Compound  Symmetry  Functional  Result
CeCrTiO<sub>6</sub>  P4<sub>2</sub>nm, #102  r²SCAN+U  saturation magnetic polarisation J<sub>s</sub> 0.22 T
Mn  P63/mmc  r²SCAN  saturation magnetic polarisation J<sub>s</sub> 0.40 T; spin polarization at the Fermi level 2 %
Cu<sub>6</sub>ScO<sub>8</sub>  Fm-3m, #225  r²SCAN  saturation magnetic polarisation J<sub>s</sub> 0.057 T; spin polarization at the Fermi level 3 %
Eu2ScMoO6  P21/c  r²SCAN+U  saturation magnetic polarisation J<sub>s</sub> 1.37 T; spin polarization at the Fermi level 100 %
Na<sub>4</sub>InNp<sub>3</sub>N<sub>8</sub>  C2/m, #12  r²SCAN  saturation magnetic polarisation J<sub>s</sub> 0.10 T; spin polarization at the Fermi level 100 %
YAg<sub>2</sub>F<sub>6</sub>  C2/m, #12  r²SCAN  saturation magnetic polarisation J<sub>s</sub> 0.083 T
Cu<sub>2</sub>Co<sub>3</sub>Mn<sub>3</sub>O<sub>16</sub>  Cm, #8  r²SCAN+U  saturation magnetic polarisation J<sub>s</sub> 0.29 T
titanium monoxide (TiO)  P1, #1  r²SCAN+U  saturation magnetic polarisation J<sub>s</sub> 0.16 T; spin polarization at the Fermi level 91 %